Simulation summary

Crystal, Symmetry, System, Method, Formation energy [eV/atom], experimental value
HfTiRhIr, F-43m, -, r2SCAN, -0.87, -
Na6UO6, R-3, -, r2SCAN, -2.27, -
CoNiCuGa2, P3m1, -, RPA@r2SCAN, -0.13, -
tetragonal SrCuSF, "P4/nmm, No. 129", -, r2SCAN, -2.31, -
orthorhombic Na5V3F14, "Cccm, No. 66", -, r2SCAN+U, -3.14, -
rhombohedral InSiPo, "R-3m, No. 166", -, r2SCAN+rVV10, -0.06, -
tetragonal Hf2NbFe, "P4/nmm, No. 129", -, r2SCAN, 0.02, -
monoclinic Ca6STeSe4, "C2/m, No. 12", -, r2SCAN, -2.26, -
orthorhombic CuAl, "Pnma, No. 62", -, r2SCAN, -0.21, "CuAl (η2, C2/m): formation enthalpy -39.9 kJ/mol"
monoclinic NH4SbO2, "P21/c, No. 14", -, r2SCAN+rVV10, -0.84, -
orthorhombic SrWON2, "Pca21, No. 29", -, r2SCAN, -1.60, -
tetragonal ZnAlBO4, "I-4, No. 82", -, SevenNet-0 (machine-learned potential), -2.40, -
cubic NbCr, "Pm-3m, No. 221", -, MACE-MPA-0 (machine-learned potential), 0.06, -
SnGe5Pb2, R3m, -, r2SCAN+SOC, 0.20, -
monoclinic HfSn2S6, "C2/m, No. 12", "two-dimensional crystal, 1 layer thick", MACE-MPA-0+D3(BJ) (machine-learned potential), -0.81, -
Bi2Sb4O8S, P-1, -, MACE-MPA-0 (machine-learned potential), -1.31, -